Computed values

* PdCs$_{2}$F$_{6}$ (Fm$\bar{3}$m, #225): PET-OMat-S (machine-learned potential) cell volume (36 atoms) 784.0 Å³
* Al$_{3}$Ga$_{5}$Se$_{7}$S (P3m1, #156): r2SCAN+D3(BJ) cell volume 387.1 Å³, number of formula units Z 1
* LiB (C2/m, #12): r²SCAN cell volume (40 atoms) 421.6 Å³
* ZnZrHfMg (P4mm, #99): r²SCAN cell volume (4 atoms) 80.62 Å³, volume per atom 20.15 Å³
* monoclinic WNiO$_{4}$: PET-OMat-S (machine-learned potential) cell volume 134.5 Å³, number of atoms in the cell 12
* Fe3Si (Immm): r²SCAN cell volume (8 atoms) 91.68 Å³
* Sn$_{2}$GeSiO$_{6}$ (R3, #146): MACE-MPA-0 (machine-learned potential) cell volume (hexagonal axes) 454.1 Å³, number of formula units Z 3
* AlLi$_{3}$S$_{3}$ (C2, #5): r²SCAN cell volume (Z = 4) 506.8 Å³